First-principles data

Within PBEsol+DMFT, V₃Se₄ in No. 176 is found to have an electronic specific heat coefficient Cel/T of 32.606 mJ/(mol K²).

Within first-order quasi-harmonic phonons in HSE06 (with r²SCAN's k-mesh correction), Fe₂TiSi in No. 225 is found to have a mean linear thermal expansivity αV/3 at 300 K from HSE06 of 6.1 ppm/°C, a mean linear thermal expansion coefficient from 300 to 1000 K calculated with HSE06 of 7.0 ppm/°C, a Grüneisen γ (300 K, HSE06) of 1.52, a thermal pressure coefficient γV at 300 K calculated with HSE06 of 4.69 MPa/K, a B_Reuss at 300 K from HSE06 of 253.5 GPa and a constant-pressure heat capacity Cp at 300 K (HSE06) of 83.6 J/(mol K).

CdRh₂Al in No. 225 was studied in PBEsol+DMFT, where its electronic specific heat coefficient Cel/T equals 3.556 mJ/(mol K²).

Ti4V2C3S3 in C2/c was studied in r2SCAN, where its E_hull equals 36 meV/atom, its cohesive energy (E_coh) equals 6.22 eV atom⁻¹, its DOS at the Fermi level equals 0.40 per eV per atom, its band-structure Sommerfeld coefficient γ_band equals 11.2 mJ/(mol K²) and its theoretical density equals 4.88 g/cm^3.

Within r2SCAN, Ce3Y2PuS6 in C2/m is found to have an E_hull of 7 meV/atom, a cohesive energy (E_coh) of 5.73 eV atom⁻¹, a DOS at the Fermi level of 0.63 per eV per atom, a band-structure Sommerfeld coefficient γ_band of 17.9 mJ/(mol K²) and a theoretical density of 6.24 g/cm^3.

Within r2SCAN, Ti₅GaSb₃ in No. 193 is found to have an E_hull of 0.0 meV/atom, a cohesive energy (E_coh) of 4.39 eV atom⁻¹, a DOS at the Fermi level of 0.53 per eV per atom, a band-structure Sommerfeld coefficient γ_band of 11.25 mJ/(mol K²), a theoretical density of 6.98 g/cm^3 and a ΔEf with SOC of -0.623 eV atom⁻¹.

Within r2SCAN, Lu3RuO7 in Amm2 is found to have a CV at 50 K of 43 J/(mol K), a CV at 100 K of 98 J/(mol K), a CV at 200 K of 175 J/(mol K), a CV at 298 K of 216 J/(mol K), a CV at 600 K of 256 J/(mol K) and a CV at 1000 K of 267 J/(mol K).

Within r²SCAN, harmonic, La₇Ag₈IrO₁₆ in No. 166 is found to have a first phonon band gap edge ratio from r2SCAN (upper/lower, 1 when there is no gap) of 1.07, a zero-point energy EZP from r2SCAN phonons of 46.1 meV/atom and a harmonic vibrational entropy at 298 K from r2SCAN of 970 J/(mol K).

Sr₃In₂Bi₄ in No. 58 was studied in r²SCAN+rVV10, where its E_hull equals 7 meV/atom, its cohesive energy (E_coh) equals 3.11 eV atom⁻¹, its DOS at the Fermi level equals 0.017 per eV per atom, its band-structure Sommerfeld coefficient γ_band equals 0.36 mJ/(mol K²), its theoretical density equals 6.89 g/cm^3 and its ΔEf with SOC equals -0.741 eV atom⁻¹.

Within r2SCAN, Y₃MnNi₈ in No. 160 is found to have an E_hull of 14 meV/atom, a cohesive energy (E_coh) of 4.74 eV atom⁻¹, a DOS at the Fermi level of 0.57 per eV per atom, a band-structure Sommerfeld coefficient γ_band of 16.2 mJ/(mol K²) and a theoretical density of 7.63 g/cm^3.

Within r2SCAN, V₃PdC in No. 12 is found to have an E_hull of 108 meV/atom, a cohesive energy (E_coh) of 5.49 eV atom⁻¹, a DOS at the Fermi level of 0.76 per eV per atom, a band-structure Sommerfeld coefficient γ_band of 8.90 mJ/(mol K²) and a theoretical density of 7.31 g/cm^3.

MgZr₂Al₂ in No. 127 was studied in r2SCAN, where its E_hull equals 77 meV/atom, its cohesive energy (E_coh) equals 4.41 eV atom⁻¹, its DOS at the Fermi level equals 0.26 per eV per atom, its band-structure Sommerfeld coefficient γ_band equals 3.10 mJ/(mol K²) and its theoretical density equals 4.29 g/cm^3.

Ti₅S₈ in No. 6 was studied in r²SCAN+rVV10, where its E_hull equals 41 meV/atom, its cohesive energy (E_coh) equals 5.38 eV atom⁻¹, its DOS at the Fermi level equals 0.47 per eV per atom, its band-structure Sommerfeld coefficient γ_band equals 14.3 mJ/(mol K²) and its theoretical density equals 3.51 g/cm^3.

Within r2SCAN, Cu₂ZnSiTe₂Se₂ in No. 5 is found to have a lattice vibrational entropy at 50 K of 41.6 J/(mol K), a lattice vibrational entropy at 100 K of 113.6 J/(mol K), a lattice vibrational entropy at 200 K of 222.4 J/(mol K), a lattice vibrational entropy at 298 K of 294.4 J/(mol K), a lattice vibrational entropy at 600 K of 429.6 J/(mol K) and a lattice vibrational entropy at 1000 K of 530.4 J/(mol K).

melt-quenched amorphous Se₅₃Sb₂₇Ge₂₀ was studied in r²SCAN+rVV10 (remark: a learned potential made the glass), where its vibrational entropy (300 K) equals 5.16 k_B per atom and its zero-point energy (ZPE) equals 24.1 meV/atom.

Within PBEsol+DMFT, the (101) facet of Ta₄FeRh in No. 124 (slab thickness = 3.9 Å) is found to have an electronic specific heat coefficient Cel/T of 13.014 mJ/(mol K²).

Within r2SCAN, RhIrZnSi in No. 216 is found to have an E_hull of 77 meV/atom, a cohesive energy (E_coh) of 5.25 eV atom⁻¹, a DOS at the Fermi level of 0.40 per eV per atom, a band-structure Sommerfeld coefficient γ_band of 3.80 mJ/(mol K²), a theoretical density of 12.46 g/cm^3 and a ΔEf with SOC of -0.559 eV atom⁻¹.

Within PBEsol, Ga₂PAs in No. 11 is found to have a lowest zone-center optical phonon frequency (negative if imaginary) of 56.15 cm-1, a mean linear expansion coefficient α at 300 K of 6.555 ppm/°C, an overall Grueneisen parameter (T = 300 K) of 0.801, a constant-pressure heat capacity at 300 K of 90.92 J/(mol K) and an entropy (298.15 K) of 119.32 J/(mol K). As measured, GaP0.5As0.5 (alloy, F-43m) has a linear thermal expansion coefficient of 5.91 10⁻⁶/K (lattice constant measurements).

Li₂Ta₄O₁₁ in No. 167 was studied in r2SCAN, where its lattice vibrational entropy at 50 K equals 22 J/(mol K), its lattice vibrational entropy at 100 K equals 82 J/(mol K), its lattice vibrational entropy at 200 K equals 214 J/(mol K), its lattice vibrational entropy at 298 K equals 328 J/(mol K), its lattice vibrational entropy at 600 K equals 580 J/(mol K) and its lattice vibrational entropy at 1000 K equals 785 J/(mol K).

Within PBEsol+DMFT, GeTiS₂Se₂ in No. 156 is found to have an electronic specific heat coefficient Cel/T of 1.398 mJ/(mol K²).

melt-quenched amorphous SnO₂-Ga₂O₃-In₂O₃-ZnO (molar ratio 64.2:16.7:6.8:12.3) was studied in r²SCAN+rVV10 (remark: a learned potential made the glass), where its vibrational entropy (300 K) equals 2.41 k_B per atom and its zero-point energy (ZPE) equals 67.8 meV/atom.

Within r2SCAN, Sc4ZrRh5 in P4/mmm is found to have an E_hull of 16 meV/atom, a cohesive energy (E_coh) of 5.92 eV atom⁻¹, a DOS at the Fermi level of 0.51 per eV per atom, a band-structure Sommerfeld coefficient γ_band of 12.0 mJ/(mol K²) and a theoretical density of 7.76 g/cm^3.

Within r2SCAN, Ti₆CuZn in No. 123 is found to have an E_hull of 74 meV/atom, a cohesive energy (E_coh) of 4.22 eV atom⁻¹, a DOS at the Fermi level of 1.20 per eV per atom, a band-structure Sommerfeld coefficient γ_band of 22.64 mJ/(mol K²) and a theoretical density of 5.45 g/cm^3.

ZrNiGe in No. 62 (+3% axial strain in the [100] direction) was studied in PBEsol+DMFT, where its electronic specific heat coefficient Cel/T equals 1.704 mJ/(mol K²).

Within r2SCAN, Sc₂Rh₃In in No. 123 is found to have an E_hull of 59 meV/atom, a cohesive energy (E_coh) of 5.38 eV atom⁻¹, a DOS at the Fermi level of 0.30 per eV per atom, a band-structure Sommerfeld coefficient γ_band of 4.26 mJ/(mol K²) and a theoretical density of 8.63 g/cm^3.

Sr₂Ni₂ZrS₅ in No. 12 was studied in r2SCAN, where its lattice vibrational entropy at 50 K equals 32 J/(mol K), its lattice vibrational entropy at 100 K equals 105 J/(mol K), its lattice vibrational entropy at 200 K equals 231 J/(mol K), its lattice vibrational entropy at 298 K equals 320 J/(mol K), its lattice vibrational entropy at 600 K equals 487 J/(mol K) and its lattice vibrational entropy at 1000 K equals 613 J/(mol K).

Within PBEsol+DMFT, MnCo5Ga6 in Cmmm is found to have an electronic specific heat coefficient Cel/T of 30.30 mJ/(mol K²).

ZnBeO₂ in No. 33 was studied in a learned potential, harmonic, at constant volume, on a structure that the potential relaxed and DFT didn't, where its harmonic heat capacity at 298 K by a learned potential equals 64.8 J/(mol K).

Within PET-OMAD-S (machine-learned potential), stannite Cu2ZnGeSe4 in I-42m is found to have a lowest zone-center optical phonon frequency (negative if imaginary) of 62.66 cm-1, a mean linear expansion coefficient α at 300 K of 7.367 ppm/°C, an overall Grueneisen parameter (T = 300 K) of 0.804, a constant-pressure heat capacity at 300 K of 190.40 J/(mol K) and an entropy (298.15 K) of 296.56 J/(mol K).

MoCd₁₂ in No. 204 was studied in PBEsol+DMFT, where its electronic specific heat coefficient Cel/T equals 9.09 mJ/(mol K²).

UTcC₂ in No. 62 was studied in r²SCAN, quasi-harmonic to first order, at constant pressure, with the electrons' part, if any, where its Cp(300 K) from r2SCAN equals 82.4 J/(mol K).

Within r2SCAN, Co₃C (tricobalt carbide) in No. 62 is found to have a CV at 50 K of 11.6 J/(mol K), a CV at 100 K of 40.8 J/(mol K), a CV at 200 K of 72.0 J/(mol K), a CV at 298 K of 84.8 J/(mol K), a CV at 600 K of 95.6 J/(mol K) and a CV at 1000 K of 98.0 J/(mol K).